PdAgSe₂ [R3̄m] by r2SCAN meta-GGA -> E above hull 54 meV atom⁻¹, cohesive energy per atom 3.23 eV per atom, DOS at the Fermi level 0.45 per eV per atom, bare electronic specific heat coefficient γ 4.28 mJ/(mol K²), ρ 7.90 g/cm³
SnCuAg₂Te₄ [I4̄2m] by r2SCAN+rVV10 -> E above hull 33 meV atom⁻¹, cohesive energy per atom 3.10 eV per atom, DOS at the Fermi level 0.48 per eV per atom, bare electronic specific heat coefficient γ 9.12 mJ/(mol K²), ρ 6.22 g/cm³, ΔE_f with SOC -0.106 eV per atom
Ti3GaC4 [Pm-3m] by r2SCAN, harmonic -> r2SCAN first phonon gap ω_top/ω_bottom (no gap = 1) 1, zero-point energy (r2SCAN) 72.6 meV atom⁻¹, harmonic vibrational entropy at 298 K from r2SCAN 128.8 J/(mol K), volumetric heat capacity at 298 K in the harmonic approximation (r2SCAN) 2.97 MJ/(m³·K)
Ag₃PdSc₁₀ [P6₃/mmc] by r2SCAN meta-GGA -> E above hull 0.0 meV atom⁻¹, cohesive energy per atom 4.08 eV per atom, DOS at the Fermi level 0.51 per eV per atom, bare electronic specific heat coefficient γ 16.8 mJ/(mol K²), ρ 4.78 g/cm³
Ir₈Ca₃B₆ [Fmmm] by r2SCAN meta-GGA -> E above hull 0.0 meV atom⁻¹, cohesive energy per atom 6.61 eV per atom, DOS at the Fermi level 0.19 per eV per atom, bare electronic specific heat coefficient γ 7.5 mJ/(mol K²), ρ 12.37 g/cm³, ΔE_f with SOC -0.683 eV per atom
GaPtGe [F4̄3m] by r2SCAN meta-GGA -> E above hull 0.0 meV atom⁻¹, cohesive energy per atom 4.62 eV per atom, DOS at the Fermi level 0.31 per eV per atom, bare electronic specific heat coefficient γ 2.22 mJ/(mol K²), ρ 10.55 g/cm³, ΔE_f with SOC -0.476 eV per atom
SiTeSe [C2/m] by r2SCAN+rVV10 -> E above hull 112 meV atom⁻¹, cohesive energy per atom 3.52 eV per atom, DOS at the Fermi level 0.35 per eV per atom, bare electronic specific heat coefficient γ 2.46 mJ/(mol K²), ρ 4.41 g/cm³, ΔE_f with SOC -0.182 eV per atom
ScY₃ [Cmcm] by r2SCAN meta-GGA -> E above hull 33 meV atom⁻¹, cohesive energy per atom 4.06 eV per atom, DOS at the Fermi level 0.88 per eV per atom, bare electronic specific heat coefficient γ 8.32 mJ/(mol K²), ρ 4.11 g/cm³
YbBO2(OH) [P21/c] by r2SCAN meta-GGA -> E above hull 134 meV atom⁻¹, cohesive energy per atom 5.67 eV per atom, DOS at the Fermi level 0.10 per eV per atom, bare electronic specific heat coefficient γ 1.38 mJ/(mol K²), ρ 6.01 g/cm³, ΔE_f with SOC -2.475 eV per atom
TiSc₂N₃ [C2/m], element: Ti by r2SCAN, harmonic -> r2SCAN first phonon gap ω_top/ω_bottom (no gap = 1) 1, zero-point energy (r2SCAN) 73.0 meV atom⁻¹, harmonic vibrational entropy at 298 K from r2SCAN 87.0 J/(mol K), average vibrational frequency of Ti (r2SCAN) 253 cm⁻¹, mean force constant of Ti (r2SCAN) 199 N/m, r2SCAN rms vibrational amplitude of Ti per Cartesian direction at 0 K 0.0393 angstrom
chalcopyrite-type LiPN₂ by r2SCAN, quasi-harmonic to first order, at constant pressure, with the electrons' part, if any -> C_p(300 K) from r2SCAN 58.0 J/(mol K)
PdBa₂P₃ [P2₁/c] by r2SCAN+rVV10 -> E above hull 0.0 meV atom⁻¹, cohesive energy per atom 4.35 eV per atom, DOS at the Fermi level 0.40 per eV per atom, bare electronic specific heat coefficient γ 5.70 mJ/(mol K²), ρ 5.29 g/cm³
Ge₃HfO₈ [C2/m] by DFT (PBEsol) -> lowest optical phonon frequency at Γ (imaginary shown as negative) 74.76 cm⁻¹, linear CTE α_avg (300 K) 4.188 ppm/°C, heat-capacity-weighted average of the mode Grüneisen parameters at 300 K 0.948, C_p at 300 K 218.0 J/(mol K), S_298.15 196.2 J/(mol K)
MoZn₂O₅ [P2₁2₁2₁] by PET-MAD, harmonic, on a structure that the potential relaxed and DFT didn't -> first phononic band gap edge ratio from a machine-learned interatomic potential (upper/lower, 1 when there is no gap) 1.05, E_ZP (ML potential) 65.4 meV atom⁻¹, vibrational entropy at 298 K by a learned potential 180.8 J/(mol K)
MoSe₂ [R3̄m] by PBEsol+DMFT -> coefficient of the T-linear term in the electronic heat capacity 2.256 mJ/(mol K²)
Ni6SnSe2 [I4mm] by r2SCAN meta-GGA -> E above hull 48 meV atom⁻¹, cohesive energy per atom 4.22 eV per atom, DOS at the Fermi level 0.50 per eV per atom, bare electronic specific heat coefficient γ 10.62 mJ/(mol K²), ρ 8.37 g/cm³, ΔE_f with SOC -0.196 eV per atom
TaHf₃Sc₄N₈ [R3̄m] by r2SCAN meta-GGA -> E above hull 41 meV atom⁻¹, cohesive energy per atom 7.10 eV per atom, DOS at the Fermi level 0.25 per eV per atom, bare electronic specific heat coefficient γ 9.3 mJ/(mol K²), ρ 9.26 g/cm³, ΔE_f with SOC -2.006 eV per atom
GaCu₃Pt₄ [I4/mmm] by r2SCAN meta-GGA -> E above hull 0.0 meV atom⁻¹, cohesive energy per atom 5.02 eV per atom, DOS at the Fermi level 0.37 per eV per atom, bare electronic specific heat coefficient γ 6.88 mJ/(mol K²), ρ 15.8 g/cm³, ΔE_f with SOC -0.336 eV per atom
GaAg₃Ca₂ [Cm] by r2SCAN meta-GGA -> E above hull 23 meV atom⁻¹, cohesive energy per atom 2.95 eV per atom, DOS at the Fermi level 0.55 per eV per atom, bare electronic specific heat coefficient γ 7.80 mJ/(mol K²), ρ 5.83 g/cm³
InCu₄Sc₅ [P4/mmm] by r2SCAN meta-GGA -> E above hull 14 meV atom⁻¹, cohesive energy per atom 4.14 eV per atom, DOS at the Fermi level 0.66 per eV per atom, bare electronic specific heat coefficient γ 15.5 mJ/(mol K²), ρ 5.47 g/cm³
CuAu-ordered GaAs₀.₅P₀.₅ [P4̄m2] by r2SCAN meta-GGA -> lattice vibrational entropy at 50 K 5.4 J/(mol K), lattice vibrational entropy at 100 K 17.6 J/(mol K), lattice vibrational entropy at 200 K 40.6 J/(mol K), lattice vibrational entropy at 298 K 57.6 J/(mol K), lattice vibrational entropy at 600 K 90.6 J/(mol K), lattice vibrational entropy at 1000 K 115.6 J/(mol K)
AlSiSe [R-3m] by r2SCAN+rVV10 -> lattice vibrational entropy at 50 K 7.2 J/(mol K), lattice vibrational entropy at 100 K 23.7 J/(mol K), lattice vibrational entropy at 200 K 54.3 J/(mol K), lattice vibrational entropy at 298 K 78.3 J/(mol K), lattice vibrational entropy at 600 K 126.3 J/(mol K), lattice vibrational entropy at 1000 K 163.8 J/(mol K)
VMg₂F₆ [P4₂/mnm] by r2SCAN+U -> lattice vibrational entropy at 50 K 6.3 J/(mol K), lattice vibrational entropy at 100 K 36.0 J/(mol K), lattice vibrational entropy at 200 K 111.6 J/(mol K), lattice vibrational entropy at 298 K 178.2 J/(mol K), lattice vibrational entropy at 600 K 318.6 J/(mol K), lattice vibrational entropy at 1000 K 429.3 J/(mol K)
MgCaF₄ [C2/c] by r2SCAN meta-GGA -> lattice vibrational entropy at 50 K 4.8 J/(mol K), lattice vibrational entropy at 100 K 27.0 J/(mol K), lattice vibrational entropy at 200 K 82.2 J/(mol K), lattice vibrational entropy at 298 K 128.4 J/(mol K), lattice vibrational entropy at 600 K 223.2 J/(mol K), lattice vibrational entropy at 1000 K 297.6 J/(mol K)
ordered Cs₀.₅Li₀.₅Cl [C2/c] by r2SCAN+rVV10 -> lattice vibrational entropy at 50 K 15.2 J/(mol K), lattice vibrational entropy at 100 K 34.2 J/(mol K), lattice vibrational entropy at 200 K 60.6 J/(mol K), lattice vibrational entropy at 298 K 78.4 J/(mol K), lattice vibrational entropy at 600 K 111.6 J/(mol K), lattice vibrational entropy at 1000 K 136.8 J/(mol K)
L12 TaCo3 [Pm-3m], +0.8% biaxial strain in the (111) plane by PBEsol+DMFT -> coefficient of the T-linear term in the electronic heat capacity 11.636 mJ/(mol K²)
LaInAs₂O₈ [I4̄] by r2SCAN meta-GGA -> lattice vibrational entropy at 50 K 18 J/(mol K), lattice vibrational entropy at 100 K 65 J/(mol K), lattice vibrational entropy at 200 K 160 J/(mol K), lattice vibrational entropy at 298 K 239 J/(mol K), lattice vibrational entropy at 600 K 415 J/(mol K), lattice vibrational entropy at 1000 K 559 J/(mol K)
Zr₆C₅O [C2/m] by r2SCAN meta-GGA -> E above hull 0.0 meV atom⁻¹, cohesive energy per atom 7.63 eV per atom, DOS at the Fermi level 0.21 per eV per atom, bare electronic specific heat coefficient γ 5.9 mJ/(mol K²), ρ 6.68 g/cm³
In₂Au [P2₁/m] by r2SCAN meta-GGA -> E above hull 114 meV atom⁻¹, cohesive energy per atom 2.94 eV per atom, DOS at the Fermi level 0.38 per eV per atom, bare electronic specific heat coefficient γ 2.73 mJ/(mol K²), ρ 10.5 g/cm³, ΔE_f with SOC -0.206 eV per atom; vs experimental value: In2Au (Fm-3m): Sommerfeld coefficient = 3.15 mJ/(mol K²), density = 10.3 g/cm³, formation enthalpy = -18 kcal/mol (298.15 K)
LaPtZn2Si [Imm2] by r2SCAN meta-GGA -> E above hull 73 meV atom⁻¹, cohesive energy per atom 4.19 eV per atom, DOS at the Fermi level 0.47 per eV per atom, bare electronic specific heat coefficient γ 5.55 mJ/(mol K²), ρ 8.72 g/cm³, ΔE_f with SOC -0.733 eV per atom
CuSbF₆ [R3̄] by r2SCAN meta-GGA -> E above hull 58 meV atom⁻¹, cohesive energy per atom 3.64 eV per atom, DOS at the Fermi level 0.17 per eV per atom, bare electronic specific heat coefficient γ 3.20 mJ/(mol K²), ρ 4.18 g/cm³, ΔE_f with SOC -2.174 eV per atom
WTi₂ [P3̄m1] by PBEsol+DMFT -> coefficient of the T-linear term in the electronic heat capacity 11.850 mJ/(mol K²)